We ran r2SCAN meta-GGA on monoclinic BaCaGaGeN [P2$_{1}$/m, monoclinic] and found that its Pugh ratio (K/G) is 1.38, its longitudinal wave velocity is 4.31 km s⁻¹, its shear wave velocity is 2.61 km s⁻¹, its v$_{m}$ is 2.89 km s⁻¹, its Debye temperature (Θ$_{D}$) is 301 K and its κ$_{L}$,min is 0.65 W m⁻¹ K⁻¹.

We ran r2SCAN meta-GGA on orthorhombic DyNiGa$_{2}$ [Cmcm, orthorhombic] and found that its electronic DOS at the Fermi energy is 0.36 per eV per atom.